Simulation summary

Within DFT-r2SCAN, tetragonal Y3MgH4 (P4/mmm) is found to have a first-stage gravimetric H2 release capacity of 1.37 %.